Computed values

formula, space group, functional, result
CsK3In2Cl6, No. 12, r2SCAN+rVV10, electron density of states mass 1.2 m_e; effective density of conduction states at 300 K 3.2e+19 per cm³; distance to the next conduction band 0.02 eV; hole mass 11 m_e; hole density of states mass 12 m_e; effective density of valence states at 300 K 9.8e+20 per cm³
Cs3Rb4NaBr8, No. 166, r2SCAN+rVV10, electron density of states mass 0.39 m_e; effective density of conduction states at 300 K 6.1e+18 per cm³; distance to the next conduction band 0.83 eV; hole mass 3.8 m_e; hole density of states mass 8.7 m_e; effective density of valence states at 300 K 6.4e+20 per cm³
AuIn3O6, No. 2, r²SCAN, electron density of states mass 0.24 m_e; effective density of conduction states at 300 K 3e+18 per cm³; distance to the next conduction band 1.05 eV; hole mass 1.6 m_e; hole density of states mass 2.1 m_e; effective density of valence states at 300 K 7.5e+19 per cm³
RbNaAg2Se2, No. 164, r2SCAN+rVV10, electron density of states mass 0.11 m_e; effective density of conduction states at 300 K 9.3e+17 per cm³; distance to the next conduction band 0.93 eV; hole mass 0.45 m_e; hole density of states mass 1.1 m_e; effective density of valence states at 300 K 2.9e+19 per cm³
ZnMn(SeO4)2, I-4m2, r2SCAN+U, electron density of states mass 0.38 m_e; effective density of conduction states at 300 K 5.9e+18 per cm³; distance to the next conduction band of its spin 1.61 eV; hole mass 7.2 m_e; hole density of states mass 6.3 m_e; effective density of valence states at 300 K 4e+20 per cm³
C21H14ClNO, P-1, r2SCAN+rVV10, electron density of states mass 5.2 m_e; effective density of conduction states at 300 K 3e+20 per cm³; distance to the next conduction band 0.01 eV; hole mass 15 m_e; hole density of states mass 10 m_e; effective density of valence states at 300 K 7.9e+20 per cm³
Tl5AsS4Cl2, No. 38, r2SCAN+rVV10, electron density of states mass 0.80 m_e; effective density of conduction states at 300 K 1.8e+19 per cm³; distance to the next conduction band 0.65 eV; hole mass 0.71 m_e; hole density of states mass 0.76 m_e; effective density of valence states at 300 K 1.7e+19 per cm³
MgCdTe2, P3m1, r2SCAN+rVV10, electron density of states mass 1.1 m_e; effective density of conduction states at 300 K 3.1e+19 per cm³; distance to the next conduction band 1.60 eV; hole mass 1.3 m_e; hole density of states mass 3.6 m_e; effective density of valence states at 300 K 1.7e+20 per cm³
iron(III) selenite, No. 176, r2SCAN+U, electron density of states mass 21 m_e; effective density of conduction states at 300 K 2.4e+21 per cm³; distance to the next conduction band of its spin 0.00 eV; hole mass 5.5 m_e; hole density of states mass 12 m_e; effective density of valence states at 300 K 1.1e+21 per cm³
Rb2PaI2Br4, No. 139, r2SCAN+rVV10, electron density of states mass 17 m_e; effective density of conduction states at 300 K 1.8e+21 per cm³; distance to the next conduction band of its spin 0.02 eV; hole density of states mass 22 m_e; effective density of valence states at 300 K 2.5e+21 per cm³; distance to the next valence band of its spin 1.94 eV
NaGdP4O12, No. 14, r²SCAN, electron density of states mass 47 m_e; effective density of conduction states at 300 K 8e+21 per cm³; distance to the next conduction band of its spin 0.00 eV; distance to the conduction bottom of the other spin 1.26 eV; hole mass 8.8 m_e; hole density of states mass 10 m_e
LaAgSe2, No. 113, r2SCAN+rVV10, electron density of states mass 0.30 m_e; effective density of conduction states at 300 K 4.2e+18 per cm³; distance to the next conduction band 0.62 eV; hole mass 0.71 m_e; hole density of states mass 0.70 m_e; effective density of valence states at 300 K 1.5e+19 per cm³
groatite (NaCaMn2(HPO4)2(PO4)), -, r2SCAN+U, electron density of states mass 0.49 m_e; effective density of conduction states at 300 K 8.6e+18 per cm³; distance to the next conduction band of its spin 0.78 eV; hole mass 3.8 m_e; hole density of states mass 6.6 m_e; effective density of valence states at 300 K 4.3e+20 per cm³
CsRa2Ni2F9, R3m, r2SCAN+U, electron density of states mass 14 m_e; effective density of conduction states at 300 K 1.4e+21 per cm³; distance to the next conduction band of its spin 0.05 eV; distance to the conduction bottom of the other spin 0.02 eV; hole mass 49 m_e; hole density of states mass 19 m_e
Zn2MnO4, No. 95, r2SCAN+U, electron density of states mass 8.9 m_e; effective density of conduction states at 300 K 6.6e+20 per cm³; distance to the next conduction band of its spin 0.00 eV; hole mass 2.3 m_e; hole density of states mass 6.9 m_e; effective density of valence states at 300 K 4.6e+20 per cm³
NH4N2SO2F5, No. 11, r2SCAN+rVV10, electron density of states mass 5.8 m_e; effective density of conduction states at 300 K 3.5e+20 per cm³; distance to the next conduction band 0.00 eV; hole mass 39 m_e; hole density of states mass 27 m_e; effective density of valence states at 300 K 3.6e+21 per cm³
BaSrCeCrO6, No. 1, r2SCAN+U, electron density of states mass 3.4 m_e; effective density of conduction states at 300 K 1.6e+20 per cm³; distance to the next conduction band of its spin 1.28 eV; hole mass 11 m_e; hole density of states mass 9.0 m_e; effective density of valence states at 300 K 6.8e+20 per cm³
NaMg2CoH8, No. 164, r²SCAN, electron density of states mass 1.6 m_e; effective density of conduction states at 300 K 5.1e+19 per cm³; distance to the next conduction band 2.06 eV; hole mass 1.8 m_e; hole density of states mass 2.0 m_e; effective density of valence states at 300 K 7.2e+19 per cm³
Zr2Sb2S7, No. 44, r2SCAN+rVV10, electron density of states mass 2.0 m_e; effective density of conduction states at 300 K 7e+19 per cm³; distance to the next conduction band 0.69 eV; hole mass 1.4 m_e; hole density of states mass 2.4 m_e; effective density of valence states at 300 K 9.5e+19 per cm³
Na3FeSiO4(BO3), P21/m, r2SCAN+U, electron density of states mass 18 m_e; effective density of conduction states at 300 K 2e+21 per cm³; distance to the next conduction band of its spin 0.00 eV; hole mass 1.9 m_e; hole density of states mass 7.5 m_e; effective density of valence states at 300 K 5.1e+20 per cm³
NaFeP2O8, No. 2, r2SCAN+U, electron density of states mass 23 m_e; effective density of conduction states at 300 K 2.7e+21 per cm³; distance to the next conduction band of its spin 0.01 eV; hole mass 3.3 m_e; hole density of states mass 3.3 m_e; effective density of valence states at 300 K 1.5e+20 per cm³
NpI4Cl, No. 87, r2SCAN+rVV10, electron density of states mass 4.3 m_e; effective density of conduction states at 300 K 2.2e+20 per cm³; distance to the next conduction band of its spin 0.05 eV; hole mass 5.3 m_e; hole density of states mass 4.9 m_e; effective density of valence states at 300 K 2.7e+20 per cm³
K3CuZn2F9, No. 12, r²SCAN, electron density of states mass 6.9 m_e; effective density of conduction states at 300 K 4.6e+20 per cm³; distance to the next conduction band of its spin 2.67 eV; hole mass 2.9 m_e; hole density of states mass 4.5 m_e; effective density of valence states at 300 K 2.4e+20 per cm³
(NH4)2HAsO4, P21/c, r2SCAN+rVV10, electron density of states mass 0.51 m_e; effective density of conduction states at 300 K 9e+18 per cm³; distance to the next conduction band 1.19 eV; hole mass 21 m_e; hole density of states mass 16 m_e; effective density of valence states at 300 K 1.6e+21 per cm³
NaLiUS3, No. 11, r²SCAN, electron density of states mass 7.1 m_e; effective density of conduction states at 300 K 4.8e+20 per cm³; distance to the next conduction band of its spin 0.00 eV; hole mass 3.8 m_e; hole density of states mass 5.7 m_e; effective density of valence states at 300 K 3.4e+20 per cm³
K2P3, No. 70, r2SCAN+rVV10, electron density of states mass 1.7 m_e; effective density of conduction states at 300 K 5.6e+19 per cm³; distance to the next conduction band 0.00 eV; hole mass 2.8 m_e; hole density of states mass 3.7 m_e; effective density of valence states at 300 K 1.8e+20 per cm³
Cs2CrVBr6, C2/m, r2SCAN+U+rVV10, electron density of states mass 18 m_e; effective density of conduction states at 300 K 1.9e+21 per cm³; distance to the next conduction band of its spin 1.46 eV; hole mass 9.7 m_e; hole density of states mass 7.6 m_e; effective density of valence states at 300 K 5.3e+20 per cm³
CaPb2I6, R-3m, r2SCAN+rVV10, electron density of states mass 0.54 m_e; effective density of conduction states at 300 K 1e+19 per cm³; distance to the next conduction band 0.09 eV; hole mass 2.2 m_e; hole density of states mass 2.1 m_e; effective density of valence states at 300 K 7.6e+19 per cm³
Cm2O2Se, No. 164, r²SCAN, electron density of states mass 0.70 m_e; effective density of conduction states at 300 K 1.5e+19 per cm³; distance to the next conduction band of its spin 0.30 eV; hole mass 1.0 m_e; hole density of states mass 2.2 m_e; effective density of valence states at 300 K 8.3e+19 per cm³
CsZnCmS3, No. 63, r2SCAN+rVV10, electron density of states mass 1.8 m_e; effective density of conduction states at 300 K 6.2e+19 per cm³; distance to the next conduction band of its spin 0.00 eV; hole mass 1.9 m_e; hole density of states mass 4.6 m_e; effective density of valence states at 300 K 2.4e+20 per cm³
Ba2MgBi2, No. 72, r2SCAN+rVV10, electron density of states mass 0.53 m_e; effective density of conduction states at 300 K 9.8e+18 per cm³; distance to the next conduction band 0.03 eV; hole mass 0.49 m_e; hole density of states mass 0.70 m_e; effective density of valence states at 300 K 1.5e+19 per cm³
La6OsCl10, No. 2, r2SCAN+rVV10, electron density of states mass 4.8 m_e; effective density of conduction states at 300 K 2.6e+20 per cm³; distance to the next conduction band 0.52 eV; hole mass 5.7 m_e; hole density of states mass 7.6 m_e; effective density of valence states at 300 K 5.3e+20 per cm³